Simulation summary

r2SCAN predicts that Sc2TcCu (#123) has a volumetric mass density of 6.15 g/cm3, a ΔE vs. competing phases of 16 meV atom⁻¹, an atomisation energy per atom of 4.80 eV per atom and a DOS at the Fermi level of 0.67 per eV per atom.
PBEsol predicts that antifluorite potassium sulphide (under an applied pressure of 1.5 GPa) has a lowest optical-branch frequency at the BZ center (negative for an imaginary mode) of 139.7 1/cm, an orientation-averaged phonon thermal conductivity at 300 K of 5.874 W m⁻¹ K⁻¹ and an average lattice thermal conductivity of the isotopically pure crystal at 300 K of 5.922 W m⁻¹ K⁻¹.
PBEsol predicts that cubic zinc telluride (-3.6% (001) biaxial strain) has a hole effective mass (harmonic mean over directions) of 0.185 m₀, a Hill-averaged shear modulus G_H of 23.46 GPa, a VRH Young's modulus of 62.29 GPa, a strain energy per atom of 18.30 meV atom⁻¹ and a polycrystalline Poisson's ratio ν (Hill average) of 0.328. Experiment gives unstrained ZnTe (F-43m) a hole mass of 0.6 m_e (300 K), a shear modulus of 23.5 GPa, a Young's modulus of 61.3 GPa (bulk sample, nanoindentation) and a Poisson's ratio of 0.3.
r2SCAN predicts that scheelite-type barium molybdate has an E_ST (electron) of 0.87 eV, an electron polaron level below the CBM of 2.00 eV and a depth of the small electron polaron state localised on molybdenum of 2.00 eV.